| formula | symmetry | functional | remark | result |
|---|---|---|---|---|
| NdScAs | I4/mmm, no. 139 | r2SCAN+SOC | another spin order may be lower | total spin moment 4.91 μB per formula unit |
| Nb$_4$C$_3$S | P3m1, no. 156 | r2SCAN | - | magnetic moment 0.00 μB per formula unit |
| Li$_7$RuBi | P3m1, no. 156 | PBEsol | - | net magnetic moment 0.00 μB per formula unit |
| CsCr6Te8 | P-3 | r2SCAN | - | magnetic moment 21.0 μB/formula unit |